Simulation summary

Y2FeZnC in P4/mmm by r2SCAN → L* value 77, redness (a*) -2, CIELAB b* -1, chroma in the CIE L*a*b* colour space 3
CaLaPd2Cu2 in P-3m1, no. 164 by r2SCAN → L* value 75, redness (a*) -3, CIELAB b* -3, chroma in the CIE L*a*b* colour space 4
HfTi2GaC in P4/mmm, no. 123 by r2SCAN → L* value 76, redness (a*) -2, CIELAB b* -5, chroma in the CIE L*a*b* colour space 6
LuAlSi in Cmcm, no. 63 by r2SCAN → L* value 78, redness (a*) 2, CIELAB b* -1, chroma in the CIE L*a*b* colour space 2
MgAgZnAl in F-43m by r2SCAN → L* value 94, redness (a*) 0.00, CIELAB b* 1, chroma in the CIE L*a*b* colour space 1
YAg3Pd4O12 in Im-3 by r2SCAN → L* value 72, redness (a*) -5, CIELAB b* 5, chroma in the CIE L*a*b* colour space 7
Zn6InGa12 in R-3m, no. 166 by r2SCAN → L* value 95, redness (a*) 0.00, CIELAB b* 0.00, chroma in the CIE L*a*b* colour space 1
GaAlSn in F-43m, no. 216 by r2SCAN → L* value 96, redness (a*) -3, CIELAB b* 7, chroma in the CIE L*a*b* colour space 8